When CsKTeSe [P3m1] is calculated with HSE06 hybrid DFT, the unit-cell volume is 180.9 Å³ and the number of atoms in the cell is 4. We ran DFT (PBEsol) on monoclinic Zn2GeSiN4 [Pc] and found that its unit cell volume (16 atoms) is 172.6 Å³ and its volume per atom is 10.79 Å³.